Simulation summary

GeSi5N8 [F-43m] | DFT-PBEsol | volume of the unit cell 478.2 Å³ | number of formula units Z 4